Zn2Hg2CdO5 (R3m)
functional: r²SCAN
volume of the unit cell (hexagonal axes): 439.9 Å³
number of formula units Z: 3

scandium oxyiodide (C2/m)
functional: r2SCAN+rVV10
volume of the unit cell (Z = 8): 534.7 Å³